When Sc2YN3 [Immm] is calculated with GGA-PBEsol, the cell volume is 146.7 Å³ and the number of formula units Z is 2.

We ran r2SCAN+rVV10 on Ag5TiS4 [No. 13] and found that its unit cell volume (Z = 2) is 384.4 Å³ and its volume per atom is 19.22 Å³.

We ran rigid-ion Morse (force field) on ZrSiO4 [No. 119] and found that its unit-cell volume is 292.5 Å³ and its number of atoms in the cell is 12.

We ran HSE on NiCdC6N6 [No. 225] and found that its conventional cell volume is 1227 Å³ and its number of formula units Z is 4.